Compound, Space group, Functional, Remark, Result
cubic Cr1 Cu6 O8, Fm-3m, r²SCAN+U, -, unit-cell volume (60 atoms) 736.2 Å³; volume per atom 12.27 Å³
tetragonal dicobalt boride, I4/mcm, LDA, -, unit cell volume (Z = 4) 97.44 Å³
tetragonal Au1 Cd4, I4/mmm, HSE06, doubtful: it relaxed to a cell whose proportions differ from the given one's by over 8%, unit cell volume 209.5 Å³; number of atoms in the cell 10
monoclinic Hf1 Mo2 Ti1 V3, C2/m, PET-MAD-S 1.6 (machine-learned potential), -, volume of the unit cell 438.0 Å³; number of atoms in the cell 28; volume per atom 15.64 Å³
RuNbO4, P21/c, r²SCANh, -, conventional cell volume (24 atoms) 260.6 Å³
orthorhombic Al2 O5 Yb2, Pnma, r²SCAN, -, volume of the conventional unit cell 411.5 Å³; number of atoms in the cell 36
bcc indium, -, vdW-DF-cx, -, unit cell volume (2 atoms) 53.63 Å³
MnGaGe, P4/nmm, HSE06, -, volume of the conventional unit cell (6 atoms) 104.1 Å³
tetragonal Rh2 Si2 Sm1, I4/mmm, r²SCAN, -, unit-cell volume (10 atoms) 166.3 Å³; volume per atom 16.63 Å³
ZnHg4SeTe4, P1, r²SCAN, -, unit cell volume 327.3 Å³; number of atoms in the cell 10; volume per atom 32.73 Å³
orthorhombic Au1 Cu1, Pmmn, HSE12s, doubtful: it relaxed to a cell whose proportions differ from the given one's by over 8%, unit-cell volume (4 atoms) 60.33 Å³
monoclinic Al1 Ba2 Ga1 H2 Si2, Cm, GGA-PBEsol, -, unit-cell volume 321.4 Å³; number of formula units Z 2; volume per atom 20.09 Å³
LiIn3AlAs3Se2, Imm2, r²SCAN+rVV10, -, unit cell volume (Z = 2) 519.4 Å³
orthorhombic Ni1 Pt3 Ta6, Amm2, r²SCAN, -, volume of the conventional unit cell 330.3 Å³; number of atoms in the cell 20
C5FeTe5, C2/c, rVV10, -, volume of the conventional unit cell (44 atoms) 1200 Å³; volume per atom 27.28 Å³
tetragonal Al1 N3 Sc1 Y1, I4mm, GGA-PBEsol, -, unit cell volume 139.9 Å³; number of atoms in the cell 12
orthorhombic lithium metagermanate, Cmc21, GGA-PBEsol, -, volume of the conventional unit cell 254.9 Å³; number of formula units Z 4; volume per atom 10.62 Å³
orthorhombic Ca1 Cu1 Sn1, Pnma, r²SCAN, -, unit cell volume 264.1 Å³; number of atoms in the cell 12; volume per atom 22.01 Å³
orthorhombic Cu2 Ir1 O5, Pnna, r²SCAN, -, unit cell volume 326.7 Å³; number of formula units Z 4
LuPt2Al2, P4/nmm, MS-B86bl, -, conventional cell volume (Z = 2) 177.4 Å³
AgZnAlSe3, P1, HSE06, -, unit cell volume (Z = 1) 145.8 Å³
monoclinic Al2 Au2 S3 Se1, C2, r²SCAN, -, unit cell volume 350.1 Å³; number of atoms in the cell 16
orthorhombic Al1 Cu1, Pmmn, PBE+rVV10L, -, unit cell volume (Z = 2) 54.34 Å³; volume per atom 13.58 Å³
rhombohedral Li2 Nb1 O6 Sb1, R-3, GGA-PBE, -, "unit cell volume (hexagonal axes, 30 atoms) 324.6 Å³; volume per atom 10.82 Å³"
orthorhombic Ni1 Pd2 Zn1, Pmm2, GGA-PBEsol, -, conventional cell volume 53.09 Å³; number of atoms in the cell 4
trigonal C3 Hf2 Ti1, P-3m1, PET-OMAD-S (machine-learned potential), -, volume of the conventional unit cell (6 atoms) 68.87 Å³
orthorhombic O12 Te1 W3, Pmm2, GGA-PBEsol, -, unit cell volume 219.7 Å³; number of atoms in the cell 16
tetragonal Fe2 Pt3 Zn1, P4/mmm, r²SCAN, -, cell volume V (Z = 1) 84.00 Å³
triclinic Ga13 In2 O24 Rh1, P1, r²SCANh, -, unit cell volume 429.2 Å³; number of formula units Z 1
Ti2Ir2SiGe, Pmn21, HSE12, -, cell volume 175.3 Å³; number of atoms in the cell 12
TaNi3GeSi3, Pm, GGA-PBEsol, -, unit cell volume (Z = 1) 105.6 Å³
rhombohedral Ca2 P1, R-3m, r²SCAN+D3(BJ), -, unit cell volume (hexagonal axes) 308.3 Å³; number of formula units Z 3